tetragonal FeYSb$_{2}$ in P4/nmm, tetragonal by r²SCAN+SOC => spin magnetisation 0.39 T
tetragonal Rh$_{3}$NiFe$_{4}$ in I4/mmm, tetragonal by r²SCAN+SOC => spin magnetisation 1.87 T
monoclinic TiCrTe$_{4}$ in C2/m, monoclinic by r²SCAN+SOC => spin magnetisation 0.19 T
monoclinic Pt$_{8}$NiCo$_{2}$ in C2/m, monoclinic by r²SCAN+SOC => spin magnetisation 0.57 T